According to r2SCAN+rVV10, LiMgIn (P63/mmc) has a transport spin polarisation Pt (negative for minority spin) of 0.00 %, a r.m.s. velocity on the Fermi surface of 9.00 10⁵ m/s, a smallest unscreened plasma frequency for any polarisation direction of 4.75 eV, a ρ × λ of 16.8 10⁻¹⁶ Ω m², a resistivity times electron mean free path along the axis where the product is smallest of 12.9 10⁻¹⁶ Ω m² and a (ρλ)_max (worst axis) of 20.0 10⁻¹⁶ Ω m².